| Compound | Symmetry | Case | observed | Theory | Remark | Result |
|---|---|---|---|---|---|---|
| Cu$_{2}$HgO$_{4}$ | I4$_{1}$/amd, tetragonal | - | - | r2SCAN | - | valence-band separation E$_{v1}$ − E$_{v2}$ 0.00 eV |
| MgTi2O5 | Pmmn | - | MgTi2O5 (Cmcm): formation enthalpy = -2509.3 kJ/mol (298 K, solution calorimetry) | PBEsol | - | E$_{form}$ -2.92 eV per atom |
| D022 vanadium trialuminide | I4/mmm, tetragonal | palladium replacing vanadium (Pd$_\text{V}$), 1 out of 9 | - | r2SCAN | - | electronic DOS in a window of about ±0.4 eV centered on the Fermi energy 0.247 states/eV per atom |
| Sr$_{6}$AmO$_{8}$ | Fm$\bar{3}$m, cubic | - | - | r2SCAN | - | total magnetic moment per atom 0.33 Bohr magnetons per atom |
| (01$\bar{1}$5)-oriented rhombohedral K$_{2}$Sn$_{2}$O$_{3}$ surface | R$\bar{3}$m, rhombohedral | terminated by a half layer of KO, with Sn beneath, from the bulk band edges | - | r2SCAN | - | surface electron affinity (EA) 1.97 eV |
| Sr$_{2}$Zn$_{5}$Ge$_{3}$ | Ibam, orthorhombic | - | - | r2SCAN | - | Sr 4d partial density of states at the Fermi level per eV per Sr atom 0.28; Zn 3d partial density of states at the Fermi level per eV per Zn atom 0.009; Ge 4s partial density of states at the Fermi level per eV per Ge atom 0.026; Ge 4p partial density of states at the Fermi level per eV per Ge atom 0.31 |
| (010)-oriented Y$_{13}$HfGe$_{7}$Se$_{7}$ surface | C2, monoclinic | - | - | r2SCAN | on the first side of (010), next to Ge and Hf | E$_{a}$(H$_{2}$* dissociation, r2SCAN) 0.34 eV; final-state energy for H$_{2}$ dissociation onto adjacent sites (r2SCAN) -0.07 eV; transition-state energy E$_{TS}$ for dissociative adsorption of H$_{2}$ (r²SCAN) -0.02 eV |
| RuPSe | P21/c | I on Se's site, in the growth that favours it most | - | r2SCAN with HSE06 band edges | - | energy of formation for net charge +1 with the electron chemical potential at the VBM 2.15 eV; energy of formation for net charge 0 with the electron chemical potential at the VBM 2.76 eV; energy of formation for net charge -1 with the electron chemical potential at the VBM 3.48 eV |